PBEsol gives Sc2InGaSe6 (space group P-6m2) a unit cell volume of 251.8 Å³ and a number of formula units Z of 1.
r²SCAN+rVV10 predicts that K2LaPaTe4 (space group P2/m) has a volume of the conventional unit cell (Z = 1) of 296.7 Å³.
r²SCAN+rVV10 predicts that BaCuTe2 (space group P4/nmm) has a cell volume of 242.8 Å³, a number of atoms in the cell of 8 and a volume per atom of 30.35 Å³.
PBEsol gives NbCoGe (space group P4/nmm) a unit cell volume of 83.46 Å³ and a number of atoms in the cell of 6.
SOGGA gives TiNbGe (space group P-62m) a volume of the unit cell of 143.7 Å³ and a number of formula units Z of 3.
vdW-DF3-opt2 predicts that B3 aluminum phosphide has a unit cell volume (8 atoms) of 165.1 Å³.
LDA predicts that MgTaRuIr (space group F-43m) has a volume of the unit cell (Z = 4) of 233.8 Å³.
r²SCAN+rVV10 predicts that PtO2 (platinum dioxide) (space group I4/m) has a conventional cell volume (Z = 8) of 318.2 Å³.
r2SCAN predicts that FeSe (space group P63/mmc) (remark: not the ground state; doubtful: it relaxed to a cell whose proportions differ from the given one's by over 8%) has a unit cell volume of 72.40 Å³ and a number of atoms in the cell of 4.
rigid-ion Morse (force field) predicts that Zr3GeO8 (space group Pmm2) (remark: doubtful: it relaxed to a cell whose proportions differ from the given one's by over 8%) has a volume of the conventional unit cell (12 atoms) of 134.2 Å³ and a volume per atom of 11.18 Å³.
PBEsol gives MoAs2 (molybdenum diarsenide) (space group C2/m) a unit cell volume of 199.1 Å³, a number of atoms in the cell of 12 and a volume per atom of 16.59 Å³.
PBEsol+U predicts that Ag6S2Se (space group I4/mmm) has a volume of the conventional unit cell (18 atoms) of 350.4 Å³.